## S [R-3]
diffusion Monte Carlo on cohesion (with LDA's fixed nodes, against r²SCAN+rVV10) results
cohesive energy correction ΔE_coh from diffusion quantum Monte Carlo: -0.24 eV atom⁻¹

## As2Ba3P [P-62m]
diffusion Monte Carlo on cohesion (with LDA's fixed nodes, against r²SCAN+rVV10) results
cohesive energy correction ΔE_coh from diffusion quantum Monte Carlo: -0.30 eV atom⁻¹

## BaF12P2 [P-4m2]
diffusion Monte Carlo on cohesion (with LDA's fixed nodes, against r²SCAN+rVV10) results
cohesive energy correction ΔE_coh from diffusion quantum Monte Carlo: -0.08 eV atom⁻¹

## Al2ZrO5 [Cmcm]
diffusion Monte Carlo on cohesion (with LDA's fixed nodes, against r²SCAN) results
cohesive energy correction ΔE_coh from diffusion quantum Monte Carlo: 0.01 eV atom⁻¹